First-principles data

monoclinic Cu2PdSe3 (C2/m) was studied in r²SCAN, where its formation energy equals -0.19 eV/atom.

Within r²SCAN, tetragonal Ba2Pd4Ga3Si (P-4m2) is found to have a formation energy of -0.68 eV/atom.

Within r2SCAN+D3(BJ), monoclinic ordered ScAl0.5In0.5O3 (P2_1/c) is found to have a formation energy of -3.18 eV/atom.

monoclinic PbCeCuSe4 (P2_1/m) was studied in r²SCAN, where its formation energy equals -1.04 eV/atom.

monoclinic BaAuSnTe3 (P2_1/m) was studied in r2SCAN+rVV10, where its formation energy equals -0.76 eV/atom.

monoclinic ordered Sn0.125Ge0.6875Si0.1875 (Pm) was studied in PET-MAD-S 1.6 (machine-learned potential), where its formation energy equals 0.04 eV/atom.

K3Cu3Th2S7 (Cmcm) was studied in r2SCAN-L, where its formation energy equals -1.50 eV/atom.

monoclinic Pb3(BO3)2 (C2/m) was studied in HSE06, where its formation energy equals -1.75 eV/atom.

Within PET-MAD (a learned potential that was trained on r2SCAN), at its own relaxed structure and not DFT's, 1T-PtS2 (P-3m1) is found to have a formation energy of -0.46 eV/atom. In experiments on PtS2 (P-3m1), the formation enthalpy is -108.8 kJ/mol.

orthorhombic ordered PbZr0.5Ti0.5O3 (Amm2) was studied in r²SCAN, where its formation energy equals -2.62 eV/atom.

trigonal ordered In0.5Al1.5AsBi (P3m1) was studied in PET-MAD-S 1.6 (machine-learned potential), where its formation energy equals -0.20 eV/atom.

Within r²SCAN, Sr2Cu3O5 (Immm) is found to have a formation energy of -1.66 eV/atom.

rhombohedral CsRbBi (R3m) was studied in r2SCAN+rVV10, where its formation energy equals -0.51 eV/atom.

Within HSE06, KLi2Cu3P2 (R-3m) is found to have a formation energy of -0.43 eV/atom.

VTiSi (I4/mmm) was studied in r²SCAN, where its formation energy equals -0.42 eV/atom.

Within SG4, triclinic P2S7 (P-1) (remark: doubtful: it includes the strain energy of another functional's geometry) is found to have a formation energy of -0.11 eV/atom.

Within r²SCAN, monoclinic Mg2As2O7 (C2/c) is found to have a formation energy of -2.05 eV/atom.

orthorhombic Ca2Au3As (Fmmm) was studied in r²SCAN, where its formation energy equals -0.84 eV/atom.

Hf3TiP4 (P3m1) was studied in r²SCAN, where its formation energy equals -1.40 eV/atom.

Within mBEEF, Zr3P4 (I-43d) is found to have a formation energy of -1.14 eV/atom.

monoclinic Hg3SnPb2As3Sb3 (Cm) was studied in r2SCAN+SOC (remark: doubtful: it includes the strain energy of another functional's geometry), where its formation energy equals 0.04 eV/atom.

monoclinic La3Co3Bi (P2_1/m) was studied in r²SCAN, where its formation energy equals -0.31 eV/atom.

tetragonal Ir2PdGa (P4/mmm) was studied in r²SCAN, where its formation energy equals -0.05 eV/atom.

Within r2SCAN+D3(BJ)-ATM+SOC, tetragonal PdAuAgCu (P4mm) is found to have a formation energy of -0.09 eV/atom.